First-principles data

Calculations on rhombohedral O6RhSr3Zn (R-3c) with r²SCAN yield a formation energy from the elements of -2.27 eV/atom.
With r2SCAN+rVV10, we obtain for triclinic BS3SbSe (P-1) a density of 3.50 g/cc, an energy relative to competing phases of 42 meV per atom and a crystal binding energy relative to isolated atoms of 3.82 eV/atom.